First-principles data

Task: estimate the r2SCAN+rVV10 result for SnRuPbBaO6 [I-4, no. 82] (remark: another spin order may be lower).
Answer: total magnetic moment 2.01 μB per formula unit

Q: What does HSE give for BeZn26O27 [F-43m, no. 216]?
A: The magnetic moment per formula unit is 0.00 μB.

Q: What does r²SCAN give for SnAl3La4 [Pmm2, no. 25]?
A: The magnetic moment is 0.00 μB per formula unit.

Q: What does r2SCAN+rVV10 give for InAg3F7 [Cm, no. 8] (remark: the magnetic order is undecided)?
A: The total spin moment is 1.00 μB per formula unit.

Task: estimate the r²SCAN result for TiGe2N4 [R-3m, no. 166].
Answer: net magnetic moment 0.00 μB per formula unit

Task: estimate the r2SCAN+rVV10 result for HfTe8 [R-3, no. 148].
Answer: total spin moment 0.00 μB/formula unit

Q: What does r²SCAN give for InHg [P4/mmm, no. 123]?
A: The total magnetic moment per formula unit is 0.00 μB.

Q: What does r2SCAN+rVV10 give for NbTaSe4S2 [Pm, no. 6]?
A: The total spin moment is 0.00 μB per formula unit.

Task: estimate the r²SCAN result for BiNa2K [Fm-3m, no. 225].
Answer: net magnetic moment 0.00 μB per formula unit

Task: estimate the r²SCAN result for AlAg4Pd5 [Cmmm, no. 65].
Answer: net magnetic moment 0.00 μB/formula unit

Q: What does r2SCAN+U give for VTi3O8 [C222, no. 21] (remark: the magnetic order is undecided)?
A: The magnetic moment is 1.00 μB per formula unit.

Q: What does r2SCAN+rVV10 give for CdAg6Br8 [Fm-3m, no. 225]?
A: The net moment is 0.00 μB/formula unit.

Task: estimate the LDA result for VWSe2Te2 [P-6m2] (remark: another spin order may be lower).
Answer: total magnetic moment 0.67 μB per formula unit

Task: estimate the HSE result for ZnNi4 [I4/m, no. 87].
Answer: magnetic moment per formula unit 2.62 μB

Task: estimate the r²SCAN result for Tc2Y2O7 [Fd-3m, no. 227].
Answer: magnetic moment 0.00 μB/formula unit

Task: estimate the r²SCAN result for CuAu3Ga2Al2Te8 [P2].
Answer: total magnetic moment 0.00 μB per formula unit